First-principles data

At the r2SCAN+U level, Mn(SO4)F (C2/c) (remark: not an altermagnet) shows a current spin polarization P (maximized over direction) of 0.00 %, a maximal altermagnetic spin-splitting energy of 0.00 eV and an avg. altermagnetic splitting ΔE$_{avg}$ of 0.000 eV.